crystal & space group & case & method & remark & result \\
\hline
stibiocolumbite (NbSbO$_4$) & - & Ni incorporated on the Nb sublattice (Ni$_\text{Nb}$) & r2SCAN with HSE06 band edges & further charges may be stable & emission linewidth at room temperature for electron capture by the -2 charge state 0.47 eV \\
Mg3Al14O24 & Cm & O vacancy, site 2a at 0.27 0 0.63 & r2SCAN with HSE06 band edges & further charges may be stable & emission linewidth at room temperature for electron capture by the +2 charge state 0.80 eV \\
palladous sulfate (PdSO$_4$) & C2/c, monoclinic & C incorporated on the O sublattice (C$_\text{O}$), site 8f at 0.17 0.06 0.79 & r2SCAN with HSE06 band edges & further charges may be stable & emission linewidth at room temperature for electron capture by the +1 charge state 0.50 eV \\
SrBi$_2$O$_4$ & C2/m, monoclinic & Ni incorporated on the Bi sublattice (Ni$_\text{Bi}$), site 4i at 0.42 0 0.73 & DFT-HSE06 & - & emission linewidth at room temperature for electron capture by the 0 charge state 0.74 eV \\
gallium monoarsenide (GaAs) & - & Ru incorporated on the Ga sublattice (Ru$_\text{Ga}$) & r2SCAN with HSE06 band edges & - & emission linewidth at room temperature for electron capture by the +1 charge state 0.25 eV \\
Y$_4$Ga$_2$O$_9$ & P2$_1$/c, monoclinic & Y monovacancy (V$_\text{Y}$), site 4e at 0.41 0.63 0.06 & r2SCAN with HSE06 band edges & further charges may be stable & emission linewidth at room temperature for electron capture by the -2 charge state 0.67 eV \\
aluminium nitride (AlN) & P4$_2$/mnm, tetragonal & Si incorporated on the N sublattice (Si$_\text{N}$) & r2SCAN with HSE06 band edges & further charges may be stable & spectral width of the emission at room temperature (h⁺ capture, initial q = -1) 0.56 eV \\
Bi6MgO8(SO4)2 & C2 & F on O's site, site 2b at 0 0.28 0.5 & r2SCAN with HSE06 band edges & - & spectral width of the emission at room temperature (h⁺ capture, initial q = 0) 0.69 eV \\
K5Na3Mo4O16 & P1 & Nd on Na's site, site 1a at 0.72 0.38 0.59 & r2SCAN with HSE06 band edges & further charges may be stable & spectral width of the emission at room temperature (h⁺ capture, initial q = +1) 0.46 eV \\
hexagonal molybdenum(IV) telluride & - & antisite Mo on the Te sublattice (Mo$_\text{Te}$) & DFT-HSE06 & further charges may be stable & spectral width of the emission at room temperature (h⁺ capture, initial q = -1) 0.22 eV \\
Al$_7$BN$_8$ & Cm, monoclinic & Sn incorporated on the Al sublattice (Sn$_\text{Al}$), site 4b at 0.34 0.24 0.17 & r2SCAN with HSE06 band edges & - & spectral width of the emission at room temperature (h⁺ capture, initial q = 0) 0.76 eV \\
BaW2TeO9 & P21 & K on Ba's site & r2SCAN with HSE06 band edges & - & emission linewidth at room temperature for electron capture by the 0 charge state 0.81 eV \\